| compound | symmetry | system | functional | remark | result | observed |
|---|---|---|---|---|---|---|
| cubic gadolinium gallium garnet | Ia-3d, no. 230 | - | AM05 | - | C33 263 GPa; C44 83.8 GPa; C66 83.8 GPa | C44 = 90.42 GPa (garnet, single crystal) |
| tetragonal Pd5Rh4Ge4 | I4/m, no. 87 | - | DFT (r2SCAN) | - | interband imaginary permittivity ε″ at 3 eV 14; interband imaginary permittivity ε″ at 5 eV 7.7 | - |
| monoclinic Y2TbRb3S6 | C2/m, no. 12 | - | hybrid DFT (HSE06) | 4f levels left out | computed band gap 3.23 eV | - |
| orthorhombic Cu2BaSe2 | - | As_Se, Wyckoff position 4c at (0.48, 0.25, 0.83), growth conditions giving the defect its lowest formation energy | r²SCAN with HSE06 band edges | further charges may be stable | energy of defect formation with the Fermi level at the gap centre 0.66 eV | - |
| tetragonal AgK5O2Se | P4/mmm, no. 123 | uniaxial strain ε = -1% along [001] | hybrid DFT (HSE06) | - | computed direct band gap 2.857 eV; hole effective mass (harmonic mean over directions) 1.903 m₀; E_strained − E_unstrained 0.459 meV/atom; uniaxial normal stress (compression negative) -0.519 GPa | - |
| trigonal InMgRbBr6 | P-31c, no. 163 | - | r²SCAN+rVV10 shifted to the HSE06 gap | - | long-wavelength limit of the optical refractive index n_∞ 1.78; electronic contribution to the dielectric constant 3.17; 589 nm refractive index 1.82; long-wavelength birefringence 0.024; 589 nm birefringence 0.031; Abbe number 26 | - |
| CrB2 | P63/mmc | - | DFT (r2SCAN) | - | ΔE_f -0.34 eV/atom | CrB2 (P6/mmm): formation enthalpy = -30 kcal/mol (298 K) |
| rock-salt BaO | Fm-3m | - | rev-vdW-DF2 | - | transverse optical phonon frequency at the Γ point 101 cm^-1 | zone-centre TO phonon = 132 cm⁻¹ (cubic) |